DFT results

Within r2SCAN, Sr3Pd8Ag (space group R3m) is found to have a reflectance (λ = 450 nm) of 48 %, a reflectance (λ = 550 nm) of 53 %, a reflectance (λ = 633 nm) of 57 % and a reflectance (λ = 650 nm) of 58 %.

CaAu$_{4}$In$_{2}$Sn (space group R-3m) was studied in PBEsol, where its DOS near E$_{F}$ (about ±0.2 eV) equals 0.361 states/eV per atom.

Within r2SCAN, Sn3W(PO4)6 (space group R3) is found to have a root mean square atomic displacement (Sn, ∥ c, 298 K) of 0.070 Å, a Sn RMS displacement ⊥ c at 298 K of 0.067 Å, a root mean square atomic displacement (W, ∥ c, 298 K) of 0.064 Å, a W RMS displacement ⊥ c at 298 K of 0.061 Å, a root mean square atomic displacement (P, ∥ c, 298 K) of 0.077 Å and a P RMS displacement ⊥ c at 298 K of 0.070 Å.

CoNiCuAl$_{3}$ (space group P3m1) was studied in EAM (force field), where its lowest q = 0 optical phonon frequency ν$_{opt}$ (minus sign if imaginary) equals 92.14 cm^-1.